crystal	symmetry	method	absorption threshold for vertical transitions at α = 1 μm⁻¹ [eV]	computed offset of the absorption onset above the band gap [eV]	absorption threshold for vertical transitions at α = 10 μm⁻¹ [eV]	589 nm absorption coefficient due to k-conserving transitions [per μm]	theoretical maximum power conversion efficiency of a 0.5 μm thick solar cell from direct absorption [%]
trigonal InAlWO6	P-31c, no. 163	r²SCAN shifted to the HSE06 gap	4.47	0.42	4.65	0.00	0.0
monoclinic CdPuF5	C2/c, no. 15	r²SCAN shifted to the HSE06 gap	3.38	0.26	6.50	0.00	1.4
monoclinic RbK5F6	C2/m, no. 12	r²SCAN shifted to the HSE06 gap	8.16	0.02	8.91	0.00	0.0
C18H10CuN4O4	P-1	r²SCAN+rVV10 shifted to the HSE06 gap	3.61	0.05	4.95	0.00	0.7